{"compound": "monoclinic cesium plutonium fluoride (CsPuF5)", "space_group": "C2/c, No. 15", "method": "r²SCAN+U", "Pu-projected spin moment magnitude from a calculation with spin-orbit coupling [μB]": 3.30, "net spin magnetic moment including spin–orbit interaction [μB per formula unit]": 3.85}
{"compound": "K4UNp3S8", "space_group": "R-3m", "method": "r²SCAN+rVV10", "U-projected spin moment magnitude from a calculation with spin-orbit coupling [μB]": 2.37, "Np-projected spin moment magnitude from a calculation with spin-orbit coupling [μB]": 3.52, "net spin magnetic moment including spin–orbit interaction [μB per formula unit]": 14.50}
{"compound": "monoclinic rubidium uranium sulfide (RbUS4)", "space_group": "C2/c, No. 15", "method": "r²SCAN+rVV10", "U-projected spin moment magnitude from a calculation with spin-orbit coupling [μB]": 1.08}
{"compound": "RbNaPu2Cl8", "space_group": "P2/m", "method": "r²SCAN+rVV10", "Pu-projected spin moment magnitude from a calculation with spin-orbit coupling [μB]": 4.51}
{"compound": "Ag4HgF12", "space_group": "Immm", "method": "r2SCAN", "Ag-projected spin moment magnitude from a calculation with spin-orbit coupling [μB]": 0.49}
{"compound": "trigonal Cs2CmF6", "space_group": "P-3m1, No. 164", "method": "r2SCAN", "absolute local spin moment on curium including SOC [μB]": 5.26, "net spin magnetic moment including spin–orbit interaction [μB per formula unit]": 5.80}
{"compound": "tetragonal Ba2Cu2AmNbO8", "space_group": "P4/mmm, No. 123", "method": "r²SCAN+U", "Cu-projected spin moment magnitude from a calculation with spin-orbit coupling [μB]": 0.52, "Am-projected spin moment magnitude from a calculation with spin-orbit coupling [μB]": 5.20}
{"compound": "orthorhombic iron iridium boride (FeIrB)", "space_group": "Fdd2, No. 43", "method": "r2SCAN", "Fe-projected spin moment magnitude from a calculation with spin-orbit coupling [μB]": 2.89, "net spin magnetic moment including spin–orbit interaction [μB per formula unit]": 2.89}
{"compound": "tetragonal Cs5PtO2Se", "space_group": "P4/mmm, No. 123", "method": "r²SCAN+rVV10", "Pt-projected spin moment magnitude from a calculation with spin-orbit coupling [μB]": 0.37, "O-projected spin moment magnitude from a calculation with spin-orbit coupling [μB]": 0.20}
{"compound": "orthorhombic tin(II) tungstate (SnWO4)", "space_group": "Cmmm, No. 65", "method": "r2SCAN", "W-projected spin moment magnitude from a calculation with spin-orbit coupling [μB]": 0.26}
{"compound": "trigonal Gd2TeS2", "space_group": "P-3m1, No. 164", "method": "r²SCAN+rVV10", "Gd-projected spin moment magnitude from a calculation with spin-orbit coupling [μB]": 6.94}
{"compound": "tetragonal intermetallic ZrCoIr2", "space_group": "P4/mmm, No. 123", "method": "r2SCAN", "Co-projected spin moment magnitude from a calculation with spin-orbit coupling [μB]": 1.73}
{"compound": "tetragonal intermetallic HfFeAl5", "space_group": "P4/mmm, No. 123", "method": "r2SCAN", "Fe-projected spin moment magnitude from a calculation with spin-orbit coupling [μB]": 1.28}
{"compound": "GdBi2O4I", "space_group": "P4/mmm", "method": "r2SCAN", "Gd-projected spin moment magnitude from a calculation with spin-orbit coupling [μB]": 6.86}
{"compound": "orthorhombic BaLaCuCmO5", "space_group": "Cmmm, No. 65", "method": "r²SCAN+U", "Cu-projected spin moment magnitude from a calculation with spin-orbit coupling [μB]": 0.61, "absolute local spin moment on curium including SOC [μB]": 6.15}
{"compound": "tetragonal intermetallic ZrTiCuAu", "space_group": "P4mm, No. 99", "method": "r2SCAN", "Ti-projected spin moment magnitude from a calculation with spin-orbit coupling [μB]": 0.33}